Calculated properties

Compound	Space group	System	Theory	Theoretical energy band gap [eV]
CN2OS2	P212121, orthorhombic	at a pressure of 2 GPa	HSE06+D3(BJ)	3.20
Cd16Zn7BeSe16S8	Pm	-	HSEsol	1.99
CsKMoOF5	Imm2, orthorhombic	-1% biaxial strain parallel to (010)	HSE06 hybrid DFT	3.39
Y4SbTe3	Pm-3m, cubic	-	r2SCAN meta-GGA	0.00